DFT results

We ran DFT-HSE06 on Sr2EuMoO6 in P21/c, no. 14 and found that its calculated band gap is 0.43 eV.